## cubic Mo3Zn2N (space group P4132)
r²SCAN results
mean linear thermal expansion (1000 K): 10.0 ppm/K
mean linear thermal expansion (1300 K): 10.1 ppm/K